First-principles data

Ge5Si3 [P3m1] by PBE → cell volume V (8 atoms) 178.8 Å³, volume per atom 22.35 Å³